Simulation summary

Crystal, Symmetry, Theory, Average frequency-normalised phonon broadening at 300 K from r2SCAN including dispersion interactions [%]
mercury zinc tin arsenide (HgZnSn2As4), #82, Boltzmann equation in r2SCAN+rVV10, 1.4